We ran DFT (r2SCAN) on ScZnSn in P63/mmc and found that its states at the Fermi level is 0.44 per eV per atom.
When Y2CoRu3Si4 in P-4m2 is calculated with DFT (r2SCAN), the states at the Fermi level is 0.44 per eV per atom.
We ran DFT (r2SCAN) on Ag8Zn2Sn in P2/m, monoclinic and found that its states at the Fermi level is 0.27 per eV per atom.
When Mg5CuGa4 in P4/mmm is calculated with DFT (r2SCAN), the states at the Fermi level is 0.33 per eV per atom.
When Mg3FePd12 in P4/mmm, tetragonal is calculated with DFT (r2SCAN), the states at the Fermi level is 0.93 per eV per atom.
When BaBi5 in Immm, orthorhombic is calculated with r2SCAN+rVV10, the states at the Fermi level is 0.55 per eV per atom.
We ran DFT (r2SCAN) on Cu6Au2Zn3 in P-1 and found that its states at the Fermi level is 0.34 per eV per atom.
When LaCu2AlSn in P4/nmm, tetragonal is calculated with DFT (r2SCAN), the states at the Fermi level is 0.40 per eV per atom.
We ran DFT (r2SCAN) on Mg4Pt2Au3 in C2/m, monoclinic and found that its states at the Fermi level is 0.24 per eV per atom.
We ran DFT (r2SCAN) on Zr2Cu3Al in P6_3/mmc, hexagonal and found that its states at the Fermi level is 0.65 per eV per atom.
When Mg4IrIn in C2/c, monoclinic is calculated with DFT (r2SCAN), the states at the Fermi level is 0.35 per eV per atom.
When CoPt2Te6 in P-31m, trigonal is calculated with r2SCAN+rVV10, the states at the Fermi level is 0.19 per eV per atom.
When Ni5AlSb in P4/mmm, tetragonal is calculated with DFT (r2SCAN), the states at the Fermi level is 0.33 per eV per atom.
We ran DFT (r2SCAN) on BaMg4Pd in Pmma, orthorhombic and found that its states at the Fermi level is 0.55 per eV per atom.
When Nb2Mo4Ge3C3 in C2/c, monoclinic is calculated with DFT (r2SCAN), the states at the Fermi level is 0.59 per eV per atom.
When ZrCrSi in P4/nmm, tetragonal is calculated with DFT (r2SCAN), the states at the Fermi level is 0.38 per eV per atom.